First-principles data

crystal	space group	method	result
BiCuO$_{2}$	P2$_{1}$/m, no. 11	an optimally tuned hybrid (PBE-based)	tuned short-range Hartree–Fock exchange fraction 24.5 %; spread of the Wannier function used for tuning 1.26 Å²
Ba$_{2}$O$_{4}$SrY	P2/m, no. 10	r2SCAN meta-GGA	mean net atomic charge of Ba from Bader analysis 1.21 e; mean net atomic charge of Sr from Bader analysis 1.49 e; mean net atomic charge of Y from Bader analysis 2.12 e; mean net atomic charge of O from Bader analysis -1.51 e